Computed values

[DFT-LDA] monoclinic RbTaSI₄ (C2): unit cell volume (Z = 2) = 475.3 Å³, volume per atom = 33.95 Å³
[DFT (PBEsol)] rhombohedral ScZn₃InO₆ (R3m): volume of the unit cell (hexagonal axes) = 409.7 Å³, number of atoms in the cell = 33
[r2SCAN meta-GGA] Ba7HgAl16O32 (P1): unit cell volume = 827.1 Å³, number of atoms in the cell = 56
[DFT (PBEsol)] tetragonal Rh₈Ge (I4/mmm): cell volume V = 244.4 Å³, number of atoms in the cell = 18
[PET-MAD-S 1.6 (machine-learned potential)] triclinic Rb₄AuI₂Cl (P1̄): unit-cell volume = 716.2 Å³, number of formula units Z = 2
[DFT (PBEsol)] Y2Fe2O3S3 (P-4m2): cell volume = 148.5 Å³, number of atoms in the cell = 10
[DFT-LDA] PbBiPO6 (P312): cell volume = 121.1 Å³, number of formula units Z = 1
[r²SCAN+SOC] V6InSb (Pm-3): unit cell volume = 119.5 Å³, number of formula units Z = 1